When KNaSe (space group P6_3/mmc) is calculated with r2SCAN+rVV10, the calculated density is 2.86 g cm⁻³, the decomposition energy ΔE_d (compound minus competing phases) is 51 meV per atom and the cohesive energy is 2.85 eV per atom.